Computed values

* Er₆NiI₁₀ (P1̄): r2SCAN+rVV10 electrons per atom (filled shells, Er 5d) 2.0, electrons per atom (filled shells, Ni 3d) 8.6, band centre from the valence band top (filled shells, Ni 3d) -2.37 eV, electrons per atom (filled shells, I 5p) 5.3, band centre from the valence band top (filled shells, I 5p) -3.95 eV
* Y₂CoRhAl (Imm2): r2SCAN electrons per atom (filled shells, Al 3p) 2.3, band centre from the Fermi level (filled shells, Al 3p) -2.78 eV
* RbCN₃O₆ (P2₁/c): r2SCAN electrons per atom (filled shells, O 2p) 4.4, band centre from the valence band top (filled shells, O 2p) -3.19 eV
* AsSO₅ (P1̄): r2SCAN electrons per atom (filled shells, O 2p) 4.8, band centre from the valence band top (filled shells, O 2p) -3.95 eV
* SrLaPt₈B₂ (P6/mmm): r2SCAN electrons per atom (filled shells, La 5d) 2.0, band centre from the Fermi level (filled shells, La 5d) -3.00 eV, electrons per atom (filled shells, La 4f) 0.2, band centre from the Fermi level (filled shells, La 4f) -1.96 eV, electrons per atom (filled shells, Pt 5d) 9.0, band centre from the Fermi level (filled shells, Pt 5d) -3.43 eV
* Ba3Au4As4 (C2/m): r2SCAN+rVV10 electrons per atom (filled shells, As 4p) 4.2, band centre from the Fermi level (filled shells, As 4p) -3.36 eV
* La₂ScZrO (P4/mmm): r2SCAN electrons per atom (filled shells, Zr 4d) 2.9, band centre from the Fermi level (filled shells, Zr 4d) -1.03 eV, electrons per atom (filled shells, O 2p) 4.8, band centre from the Fermi level (filled shells, O 2p) -5.50 eV
* C₉H₈MgN₂O₆ (Cc): r2SCAN+rVV10 electrons per atom (filled shells, O 2p) 4.9, band centre from the valence band top (filled shells, O 2p) -3.70 eV
* YCuGa₆ (P4/mmm): r2SCAN electrons per atom (filled shells, Ga 4p) 2.2, band centre from the Fermi level (filled shells, Ga 4p) -4.21 eV
* KAlP₂S₆ (Fdd2): r2SCAN+rVV10 electrons per atom (filled shells, K 3p) 6.0, band centre from the valence band top (filled shells, K 3p) -12.37 eV, electrons per atom (filled shells, Al 3p) 1.7, electrons per atom (filled shells, P 3p) 2.9, electrons per atom (filled shells, S 3p) 4.6, band centre from the valence band top (filled shells, S 3p) -2.14 eV
* Ba₂CaPd₉ (R3̄m): r2SCAN electrons per atom (filled shells, Ba 5p) 5.9, band centre from the Fermi level (filled shells, Ba 5p) -13.20 eV, electrons per atom (filled shells, Pd 4d) 9.5, band centre from the Fermi level (filled shells, Pd 4d) -2.36 eV
* Pd₂AuSb (P4/mmm): r2SCAN electrons per atom (filled shells, Sb 5p) 3.1, band centre from the Fermi level (filled shells, Sb 5p) -4.56 eV
* BaYBr₄ (C2/c): r2SCAN+rVV10 electrons per atom (filled shells, Ba 5p) 5.7, band centre from the Fermi level (filled shells, Ba 5p) -16.08 eV, electrons per atom (filled shells, Y 4d) 1.8, band centre from the Fermi level (filled shells, Y 4d) -4.15 eV, electrons per atom (filled shells, Br 4p) 5.6, band centre from the Fermi level (filled shells, Br 4p) -6.27 eV
* CaPdZn₁₁ (C2/m): r2SCAN electrons per atom (filled shells, Pd 4d) 9.6, band centre from the Fermi level (filled shells, Pd 4d) -3.61 eV, electrons per atom (filled shells, Zn 3d) 10, band centre from the Fermi level (filled shells, Zn 3d) -7.67 eV
* YInSn (P3m1): r2SCAN electrons per atom (filled shells, Y 4d) 2.1, band centre from the Fermi level (filled shells, Y 4d) -2.59 eV, electrons per atom (filled shells, In 5s) 1.2, band centre from the Fermi level (filled shells, In 5s) -6.51 eV, electrons per atom (filled shells, In 5p) 2.1, band centre from the Fermi level (filled shells, In 5p) -3.60 eV
* Hf₂ON₂ (P1): r2SCAN electrons per atom (filled shells, Hf 5d) 1.9, band centre from the valence band top (filled shells, Hf 5d) -3.61 eV, electrons per atom (filled shells, O 2p) 4.9, band centre from the valence band top (filled shells, O 2p) -4.06 eV, electrons per atom (filled shells, N 2p) 4.2, band centre from the valence band top (filled shells, N 2p) -2.50 eV
* ErAlGe (Cmcm): r2SCAN electrons per atom (filled shells, Ge 4p) 3.0, band centre from the Fermi level (filled shells, Ge 4p) -3.08 eV
* MgCrVO₄ (Imma): r2SCAN+U electrons per atom (filled shells, Cr 3d) 4.1, band centre from the valence band top (filled shells, Cr 3d) -3.05 eV, electrons per atom (filled shells, V 3d) 3.1, band centre from the valence band top (filled shells, V 3d) -2.45 eV, electrons per atom (filled shells, O 2p) 5.2, band centre from the valence band top (filled shells, O 2p) -4.46 eV
* La₂Ir₃CuSn₄ (P4̄m2): r2SCAN electrons per atom (filled shells, Cu 3d) 9.7, band centre from the Fermi level (filled shells, Cu 3d) -3.17 eV, electrons per atom (filled shells, Sn 5s) 1.3, band centre from the Fermi level (filled shells, Sn 5s) -7.93 eV, electrons per atom (filled shells, Sn 5p) 2.7, band centre from the Fermi level (filled shells, Sn 5p) -3.26 eV
* delafossite LaCuO₂ (R3̄m): r2SCAN electrons per atom (filled shells, O 2p) 4.9, band centre from the valence band top (filled shells, O 2p) -3.08 eV
* Ba₆Rh₂IBr₃ (C2/m): r2SCAN+rVV10 electrons per atom (filled shells, Br 4p) 5.8, band centre from the Fermi level (filled shells, Br 4p) -5.66 eV
* Y₂Zn₅Al (Cmcm): r2SCAN electrons per atom (filled shells, Y 4d) 2.6, band centre from the Fermi level (filled shells, Y 4d) -1.90 eV, electrons per atom (filled shells, Zn 3d) 10, band centre from the Fermi level (filled shells, Zn 3d) -7.37 eV, electrons per atom (filled shells, Al 3p) 3.0, band centre from the Fermi level (filled shells, Al 3p) -1.99 eV
* CaIn₃Ga (C2/m): r2SCAN electrons per atom (filled shells, In 5s) 1.2, band centre from the Fermi level (filled shells, In 5s) -5.23 eV, electrons per atom (filled shells, In 5p) 2.0, band centre from the Fermi level (filled shells, In 5p) -3.21 eV, electrons per atom (filled shells, Ga 4s) 1.2, band centre from the Fermi level (filled shells, Ga 4s) -6.21 eV
* MnNi₂CuN (P4/mmm): r2SCAN electrons per atom (filled shells, N 2p) 4.4, band centre from the Fermi level (filled shells, N 2p) -6.62 eV
* Mg12AgIn3 (P4/mmm): r2SCAN electrons per atom (filled shells, Ag 4d) 9.9, band centre from the Fermi level (filled shells, Ag 4d) -5.23 eV, electrons per atom (filled shells, In 5s) 1.7, band centre from the Fermi level (filled shells, In 5s) -5.60 eV, electrons per atom (filled shells, In 5p) 3.6, band centre from the Fermi level (filled shells, In 5p) -2.50 eV
* Li6HfZr2N6 (P-31m): r2SCAN electrons per atom (filled shells, Hf 5d) 2.1, band centre from the valence band top (filled shells, Hf 5d) -2.94 eV, electrons per atom (filled shells, Zr 4d) 2.1, band centre from the valence band top (filled shells, Zr 4d) -2.93 eV, electrons per atom (filled shells, N 2p) 4.5, band centre from the valence band top (filled shells, N 2p) -2.23 eV
* Zr₂CoNi₃Si₄ (P4̄m2): r2SCAN electrons per atom (filled shells, Si 3p) 3.0, band centre from the Fermi level (filled shells, Si 3p) -4.25 eV
* V12Pt3Al (Pmmm): r2SCAN electrons per atom (filled shells, V 3d) 4.0, band centre from the Fermi level (filled shells, V 3d) -1.77 eV, electrons per atom (filled shells, Pt 5d) 8.7, band centre from the Fermi level (filled shells, Pt 5d) -4.96 eV, electrons per atom (filled shells, Al 3p) 2.6, band centre from the Fermi level (filled shells, Al 3p) -2.89 eV
* CsZnP₃O₉ (R3): r2SCAN electrons per atom (filled shells, Cs 5p) 6.0, band centre from the valence band top (filled shells, Cs 5p) -5.26 eV, electrons per atom (filled shells, Zn 3d) 10, band centre from the valence band top (filled shells, Zn 3d) -2.94 eV, electrons per atom (filled shells, P 3p) 1.1, band centre from the valence band top (filled shells, P 3p) -5.51 eV
* MgIn₂Al (P4mm): r2SCAN electrons per atom (filled shells, In 5s) 1.3, band centre from the Fermi level (filled shells, In 5s) -4.83 eV, electrons per atom (filled shells, In 5p) 2.0, band centre from the Fermi level (filled shells, In 5p) -3.69 eV, electrons per atom (filled shells, Al 3p) 2.4, band centre from the Fermi level (filled shells, Al 3p) -3.35 eV
* manganese disulfate (R3): r2SCAN+U electrons per atom (filled shells, Mn 3d) 4.8, band centre from the valence band top (filled shells, Mn 3d) -4.34 eV, electrons per atom (filled shells, S 3p) 1.2, band centre from the valence band top (filled shells, S 3p) -6.19 eV, electrons per atom (filled shells, O 2p) 4.8, band centre from the valence band top (filled shells, O 2p) -3.09 eV
* Sc₂BiS (R3̄m): r2SCAN electrons per atom (filled shells, Sc 3d) 1.9, band centre from the Fermi level (filled shells, Sc 3d) -2.65 eV, electrons per atom (filled shells, Bi 6s) 1.7, band centre from the Fermi level (filled shells, Bi 6s) -11.21 eV, electrons per atom (filled shells, Bi 6p) 3.9, band centre from the Fermi level (filled shells, Bi 6p) -2.64 eV